{"formula": "ordered Co2Hf0.5Zr0.5Si2", "sg": "Cmmm", "xc": "PBE", "volume of the unit cell [Å³]": 268.8, "number of atoms in the cell": 20}
{"formula": "PbCaKRbO4", "sg": "P2/m", "xc": "r²SCAN+rVV10", "volume of the unit cell [Å³]": 129.4, "number of atoms in the cell": 8, "volume per atom [Å³]": 16.18}
{"formula": "V2Te", "sg": "P4/nmm", "xc": "r²SCAN+rVV10", "volume of the unit cell [Å³]": 108.7, "number of formula units Z": 2, "volume per atom [Å³]": 18.12}
{"formula": "CuNi", "sg": "C2/m", "xc": "EAM (force field)", "volume of the unit cell [Å³]": 90.68, "number of formula units Z": 4}
{"formula": "In2Ag3Sb2", "sg": "P-1", "xc": "SevenNet-l3i5 (machine-learned potential)", "remark": "doubtful: the cells may differ in a second way, such as a distortion that only some of them made, so their differences needn't come from the stated change", "volume of the unit cell (Z = 1) [Å³]": 174.2}
{"formula": "ZnEuSi", "sg": "P63/mmc", "xc": "PBE", "volume of the unit cell (Z = 2) [Å³]": 131.8}
{"formula": "SnHfS4", "sg": "P2/m", "xc": "PBE+D3(BJ)", "volume of the unit cell [Å³]": 133.4, "number of atoms in the cell": 6, "volume per atom [Å³]": 22.24}
{"formula": "GaInAsBi", "sg": "P3m1", "xc": "PET-OMat-S (machine-learned potential)", "volume of the unit cell [Å³]": 126.5, "number of formula units Z": 1}
{"formula": "SnZn2Se4", "sg": "I-42m", "xc": "r2SCAN", "volume of the unit cell (Z = 2) [Å³]": 361.6}
{"formula": "In7As3Sb4", "sg": "R3m", "xc": "PET-MAD-S 1.6+D3(BJ) (machine-learned potential)", "volume of the unit cell (hexagonal axes) [Å³]": 1325, "number of atoms in the cell": 42}
{"formula": "VTi5C4", "sg": "C2/m", "xc": "r2SCAN", "volume of the unit cell (20 atoms) [Å³]": 234.0, "volume per atom [Å³]": 11.70}
{"formula": "ordered CdS0.5Se0.5", "sg": "P1", "xc": "MACE-MPA-0 (machine-learned potential)", "volume of the unit cell (8 atoms) [Å³]": 225.6}
{"formula": "AuBa2SbS4", "sg": "Pmmm", "xc": "PET-OMAD-S (machine-learned potential)", "volume of the unit cell [Å³]": 224.4, "number of formula units Z": 1}
{"formula": "OsPbPAs", "sg": "P3m1", "xc": "PET-OMAD-S (machine-learned potential)", "volume of the unit cell [Å³]": 94.67, "number of atoms in the cell": 4, "volume per atom [Å³]": 23.67}
{"formula": "CrZrN2", "sg": "P-3m1", "xc": "WC", "remark": "not the ground state", "volume of the unit cell (Z = 1) [Å³]": 42.10, "volume per atom [Å³]": 10.52}
{"formula": "GeSnSi2O8", "sg": "Pmmm", "xc": "PBE", "volume of the unit cell [Å³]": 115.8, "number of formula units Z": 1}
{"formula": "Fe3TiO6", "sg": "P-1", "xc": "r²SCAN+U", "volume of the unit cell (20 atoms) [Å³]": 217.8}
{"formula": "Cd2RaSb2", "sg": "P-3m1", "xc": "PBEsol", "volume of the unit cell (5 atoms) [Å³]": 163.4}
{"formula": "VFe4Li7O12", "sg": "C2", "xc": "PBE+U", "volume of the unit cell [Å³]": 432.5, "number of atoms in the cell": 48}
{"formula": "In", "sg": "I4/mmm", "xc": "PET-OMAD-S (machine-learned potential)", "volume of the unit cell (2 atoms) [Å³]": 51.63, "volume per atom [Å³]": 25.81}
{"formula": "Al3Ga5Sb7As", "sg": "Pm", "xc": "PBEsol", "volume of the unit cell [Å³]": 448.0, "number of formula units Z": 1}
{"formula": "CdSiP2 chalcopyrite", "xc": "HSEsol", "volume of the unit cell [Å³]": 332.0, "number of formula units Z": 4, "volume per atom [Å³]": 20.75}
{"formula": "Co11Tm3B4", "sg": "P6/mmm", "xc": "PBE", "volume of the unit cell [Å³]": 209.5, "number of atoms in the cell": 18}
{"formula": "In5NP2As2", "sg": "R3m", "xc": "PET-OMat-S (machine-learned potential)", "volume of the unit cell (hexagonal axes, 30 atoms) [Å³]": 765.1}
{"formula": "Sn3GeO8", "sg": "I-42m", "xc": "MACE-MPA-0 (machine-learned potential)", "volume of the unit cell [Å³]": 269.1, "number of atoms in the cell": 24}
{"formula": "AuMgSb", "sg": "F-43m", "xc": "PET-OMAD-S (machine-learned potential)", "volume of the unit cell (12 atoms) [Å³]": 268.6}
{"formula": "LiH3Se2O6", "sg": "Pc", "xc": "SCAN", "volume of the unit cell [Å³]": 255.6, "number of atoms in the cell": 24, "volume per atom [Å³]": 10.65}
{"formula": "bcc Mo", "xc": "r2SCAN", "volume of the unit cell [Å³]": 31.29, "number of atoms in the cell": 2}
{"formula": "TaTiSi2", "sg": "Immm", "xc": "PET-OMat-S (machine-learned potential)", "volume of the unit cell (Z = 2) [Å³]": 122.3}
{"formula": "CuNa5As2", "sg": "C2/m", "xc": "r2SCAN", "volume of the unit cell [Å³]": 356.5, "number of formula units Z": 2}
{"formula": "Nb2SnSrO6", "sg": "P4/mmm", "xc": "PBEsol", "volume of the unit cell (Z = 1) [Å³]": 132.5, "volume per atom [Å³]": 13.25}
{"formula": "ThFe4P2", "sg": "Pnnm", "xc": "r2SCAN", "volume of the unit cell [Å³]": 608.2, "number of atoms in the cell": 42}